Task: estimate the r2SCAN result for Sc$_2$MgNi$_3$ in P4/mmm, #123.
Answer: R at λ = 450 nm 39 %, R at λ = 550 nm 40 %, R at λ = 633 nm 48 % and R at λ = 650 nm 50 %

Q: What does r2SCAN give for Ti2NbIr in P42/mmc?
A: The R at λ = 450 nm is 58 %, the R at λ = 550 nm is 64 %, the R at λ = 633 nm is 65 % and the R at λ = 650 nm is 64 %.

Task: estimate the r2SCAN result for NbCrMnGa in F-43m, #216.
Answer: R at λ = 450 nm 58 %, R at λ = 550 nm 56 %, R at λ = 633 nm 53 % and R at λ = 650 nm 53 %

Task: estimate the r2SCAN result for Sc$_3$AgGa$_{12}$ in P4/mmm, #123.
Answer: R at λ = 450 nm 73 %, R at λ = 550 nm 74 %, R at λ = 633 nm 73 % and R at λ = 650 nm 73 %

Task: estimate the r2SCAN result for Ti$_4$PdAu in P4/mmm, #123.
Answer: R at λ = 450 nm 56 %, R at λ = 550 nm 60 %, R at λ = 633 nm 61 % and R at λ = 650 nm 61 %

Task: estimate the r2SCAN+rVV10 result for NiMnSe$_2$ in P4/mmm, #123.
Answer: R at λ = 450 nm 33 %, R at λ = 550 nm 43 %, R at λ = 633 nm 45 % and R at λ = 650 nm 44 %

Task: estimate the r2SCAN result for Co$_2$GaAl in P4/mmm, #123.
Answer: R at λ = 450 nm 40 %, R at λ = 550 nm 50 %, R at λ = 633 nm 56 % and R at λ = 650 nm 55 %

Task: estimate the r2SCAN result for RhPdPtCu in P4mm, #99.
Answer: R at λ = 450 nm 65 %, R at λ = 550 nm 70 %, R at λ = 633 nm 73 % and R at λ = 650 nm 73 %

Task: estimate the r2SCAN result for Au$_2$ZnGa$_8$ in C2/m, #12.
Answer: R at λ = 450 nm 73 %, R at λ = 550 nm 74 %, R at λ = 633 nm 73 % and R at λ = 650 nm 73 %

Q: What does r2SCAN give for Zr$_5$Cu$_4$Zn in P4/mmm, #123?
A: The R at λ = 450 nm is 43 %, the R at λ = 550 nm is 51 %, the R at λ = 633 nm is 54 % and the R at λ = 650 nm is 54 %.

Task: estimate the r2SCAN result for SrPt$_6$Ga$_{12}$ in R-3m, #166.
Answer: R at λ = 450 nm 59 %, R at λ = 550 nm 57 %, R at λ = 633 nm 59 % and R at λ = 650 nm 59 %

Q: What does r2SCAN give for NiPdZnGa in P4mm, #99?
A: The R at λ = 450 nm is 39 %, the R at λ = 550 nm is 47 %, the R at λ = 633 nm is 55 % and the R at λ = 650 nm is 56 %.

Q: What does r2SCAN give for Cu$_2$PtSe$_4$ in Imma, #74?
A: The R at λ = 450 nm is 45 %, the R at λ = 550 nm is 47 %, the R at λ = 633 nm is 48 % and the R at λ = 650 nm is 48 %.

Task: estimate the r2SCAN result for Sr2Ni4Ga3 in Cmce.
Answer: R at λ = 450 nm 49 %, R at λ = 550 nm 56 %, R at λ = 633 nm 59 % and R at λ = 650 nm 59 %

Task: estimate the r2SCAN result for CaY2Al2 in P4/mbm.
Answer: R at λ = 450 nm 39 %, R at λ = 550 nm 54 %, R at λ = 633 nm 60 % and R at λ = 650 nm 61 %

Q: What does r2SCAN give for CaCu$_4$Ga$_6$ in P-6m2, #187?
A: The R at λ = 450 nm is 71 %, the R at λ = 550 nm is 69 %, the R at λ = 633 nm is 73 % and the R at λ = 650 nm is 73 %.

Q: What does r2SCAN give for ScAl3 in R-3m?
A: The R at λ = 450 nm is 59 %, the R at λ = 550 nm is 60 %, the R at λ = 633 nm is 61 % and the R at λ = 650 nm is 61 %.

Task: estimate the r2SCAN result for CaNi2In5 in Immm.
Answer: R at λ = 450 nm 59 %, R at λ = 550 nm 54 %, R at λ = 633 nm 58 % and R at λ = 650 nm 59 %

Task: estimate the r2SCAN result for Sr$_2$Au$_5$Zn$_5$ in Pmmm, #47.
Answer: R at λ = 450 nm 65 %, R at λ = 550 nm 72 %, R at λ = 633 nm 74 % and R at λ = 650 nm 75 %

Task: estimate the r2SCAN result for CaScSe$_2$ in R-3m, #166.
Answer: R at λ = 450 nm 12 %, R at λ = 550 nm 10 %, R at λ = 633 nm 12 % and R at λ = 650 nm 14 %

Q: What does r2SCAN give for YAu$_2$Sn$_2$ in P2$_1$/m, #11?
A: The R at λ = 450 nm is 59 %, the R at λ = 550 nm is 61 %, the R at λ = 633 nm is 60 % and the R at λ = 650 nm is 60 %.

Q: What does r2SCAN give for BaCa4Ge3 in P4/mmm?
A: The R at λ = 450 nm is 48 %, the R at λ = 550 nm is 38 %, the R at λ = 633 nm is 36 % and the R at λ = 650 nm is 37 %.

Task: estimate the r2SCAN result for Ta$_2$C in Pnma, #62.
Answer: R at λ = 450 nm 48 %, R at λ = 550 nm 51 %, R at λ = 633 nm 53 % and R at λ = 650 nm 53 %

Task: estimate the r2SCAN+rVV10 result for AuInSb$_2$ in P2/m, #10.
Answer: R at λ = 450 nm 75 %, R at λ = 550 nm 76 %, R at λ = 633 nm 75 % and R at λ = 650 nm 75 %